Simulation summary

Compound; Space group; Theory; Remark; Pugh's ductility index (B/G); Longitudinal wave speed cL [km s⁻¹]; Shear wave velocity [km s⁻¹]; Average speed of sound [km s⁻¹]; Debye characteristic temperature [K]; Amorphous limit of the lattice thermal conductivity [W/mK]
CdGaAsS; R3m; r2SCAN; -; 2.13; 4.62; 2.48; 2.77; 286; 0.64
NaCuPO4; P212121; r2SCAN; -; 1.36; 5.28; 3.22; 3.56; 464; 1.3
Ti8MoBi2; C2/m; r2SCAN; metallic, and in good metals electrons carry most of the heat; 2.10; 4.72; 2.55; 2.84; 319; 0.78
Sc2HfZrAs4; P2/m; r2SCAN; metallic, and in good metals electrons carry most of the heat; 1.61; 5.43; 3.16; 3.51; 384; 0.88